{"formula": "niter (nitrate of potash)", "xc": "r²SCAN", "modulus of rigidity [GPa]": 9.1, "Young modulus [GPa]": 23.7, "Poisson's coefficient ν": 0.30, "ρ_calc [g/cc]": 2.16, "incompressibility K [GPa]": 18.5, "AU": 0.41, "experiment": "shear modulus = 7.17 GPa, Young's modulus = 18.9 GPa, Poisson's ratio = 0.32, density = 2.1 g/cm³ (specific gravity)"}